| formula | space group | theory | result | observed |
|---|---|---|---|---|
| Au₂AgF₈ | C2 | DFT-r2SCAN | E above hull 36 meV per atom; cohesive energy of the solid 2.73 eV atom⁻¹; crystal density 6.61 g/cc; formation energy with SOC -1.232 eV atom⁻¹ | - |
| Zn3PI3 | Pm | r2SCAN+rVV10 | E above hull 0.0 meV per atom; cohesive energy of the solid 2.39 eV atom⁻¹; crystal density 4.93 g/cc; formation energy with SOC -0.525 eV atom⁻¹ | Zn3PI3 (disordered defect zincblende, F-43m): density = 4.87 g/cm³ |
| InMnYTe₃ | P2₁/m | r2SCAN+rVV10 | E above hull 33 meV per atom; cohesive energy of the solid 3.93 eV atom⁻¹; crystal density 5.39 g/cc; formation energy with SOC -0.921 eV atom⁻¹ | - |
| PuNaO₃ | Pnma | r2SCAN+U | E above hull 70 meV per atom; crystal density 7.63 g/cc | - |